Cs2SO4 (space group P-3m1) by PBE -> conventional cell volume 315.3 Å³, number of atoms in the cell 14
CrCl₂ (chromium(II) chloride) (space group Pnnm, orthorhombic) by optB88-vdW -> cell volume (6 atoms) 133.5 Å³
KHSiO₃ (space group Cmce, orthorhombic) by r²SCAN -> unit cell volume 1246 Å³, number of atoms in the cell 96
Cs₄K₃RbHg₄Te₄ (space group P222, orthorhombic) by r²SCAN -> volume of the conventional unit cell 662.5 Å³, number of formula units Z 1
rubidium sodium tin oxide RbNa₃SnO₄ (space group I4₁/a, tetragonal) by r²SCAN -> volume of the conventional unit cell (Z = 16) 2445 Å³
Al₂SbAs (space group R3m, rhombohedral) by r2SCAN+rVV10 -> unit-cell volume (hexagonal axes) 310.4 Å³, number of atoms in the cell 12, volume per atom 25.87 Å³
Pb₂Sn₄CdHgTe₈ (space group Fmmm, orthorhombic) by SevenNet-0 (machine-learned potential) -> volume of the conventional unit cell (64 atoms) 2087 Å³
Y-Cd compound YCd₂ (space group P6/mmm, hexagonal) by PBEsol -> unit cell volume 70.18 Å³, number of formula units Z 1
barium copper silicide BaCu₂Si₂ (space group I4/mmm, tetragonal) by PBE -> unit cell volume (Z = 2) 190.6 Å³, volume per atom 19.06 Å³
scandium aluminum indium nitride Sc₈AlInN₁₀ (space group P2/m, monoclinic) by PET-OMAD-S (machine-learned potential) -> cell volume 220.3 Å³, number of formula units Z 1
gallium aluminum nitride GaAl₇N₈ (space group P3m1, trigonal) by PBEsol -> conventional cell volume 169.2 Å³, number of formula units Z 1
Hf-Ni-Au compound Hf₂Ni₂Au (space group P4/mbm, tetragonal) by r²SCAN -> unit-cell volume 157.4 Å³, number of atoms in the cell 10
CdZnS2 (space group Pm) by SevenNet-0 (machine-learned potential) -> volume of the unit cell (16 atoms) 369.9 Å³
C20H12As4S4 (space group C2/c) by rVV10 -> conventional cell volume 2158 Å³, number of formula units Z 4
Sr₄MoWCr₂O₁₂ (space group I4/mmm, tetragonal) by LDA (remark: not the ground state) -> unit cell volume 460.4 Å³, number of atoms in the cell 40
Ga₃PAs₂ (space group Imm2, orthorhombic) by PBEsol -> volume of the unit cell (12 atoms) 261.2 Å³, volume per atom 21.76 Å³